Crystal  Space group  Method  Remark  net magnetic moment μ [μB/atom]
ReOsB4  No. 187  DFT (r2SCAN)  -  0.00
Sc3AsO6  P-3  r2SCAN+D4  -  0.00
Ti2SnO6  C2/m  DFT (r2SCAN)  -  0.00
NaLi3Cl4  No. 221  r2SCAN0  -  0.00
Ti3PdPt2Ge3  No. 156  r2SCAN+rVV10  -  0.00
MnTaF6  P-1  r2SCAN+U  -  0.50
K2TaNbSe6  No. 8  r2SCAN+rVV10  -  0.00
Gd2CoGe2  No. 12  DFT (r2SCAN)  -  2.74
Ti5Se3S7  Cm  r2SCAN+rVV10  -  0.00
LiVNi4Ga4  R-3m  DFT (r2SCAN)  -  0.00
KHgBi  Pnma  r2SCAN+rVV10  -  0.00
KNi2O4  No. 11  r2SCAN+rVV10  the magnetic order is undecided  0.14
LiBaScF6  No. 216  DFT (r2SCAN)  -  0.00
dolomite CaMg(CO3)2  No. 148  DFT (PBE)  -  0.00
CsRbAt2  No. 123  DFT (r2SCAN)  -  0.00
Sr2SnWO6  No. 14  r2SCAN+U  -  0.00